With PBEsol, we obtain for LaZnAl3As4O [P3m1] a unit cell volume of 214.0 Å³ and a number of formula units Z of 1.
Calculations on CdGeTeO6 [P312] with HSE06 yield a volume of the conventional unit cell of 107.9 Å³ and a number of formula units Z of 1.
Calculations on Ga2In3N5 [I4/mmm] with OFR2 yield a volume of the conventional unit cell of 230.3 Å³, a number of formula units Z of 2 and a volume per atom of 11.51 Å³.
Calculations on hexagonal KAlC [P6₃/mmc] with r2SCAN yield a unit cell volume of 109.3 Å³, a number of atoms in the cell of 6 and a volume per atom of 18.21 Å³.
Calculations on monoclinic TlSbP₂S₆ [P2₁] with r2SCAN+rVV10 yield a cell volume (Z = 2) of 484.8 Å³.
With r2SCAN, we obtain for OsAl2B2 [P4/mbm] a unit-cell volume of 103.9 Å³, a number of atoms in the cell of 10 and a volume per atom of 10.39 Å³.
Calculations on orthorhombic Zn₄STe₃ [Pmm2] with MS0 yield a volume of the unit cell of 207.4 Å³, a number of formula units Z of 1 and a volume per atom of 25.93 Å³.
With PBE, we obtain for tetragonal ZnGa₂ [P4/mmm] a cell volume of 54.63 Å³ and a number of formula units Z of 1.